Simulation summary

We ran r2SCAN+rVV10 on Cu₂CdSiS₄(110) with a Ni₃B(001) overlayer and found that its shortest interatomic distance across the interface is 2.12 Å and its interface dipole potential step ΔV is 0.244 eV.